Computed values

1. Sc4FeAg3 (P4/mmm, no. 123): r2SCAN+SOC spin magnetization μ₀M 0.09 T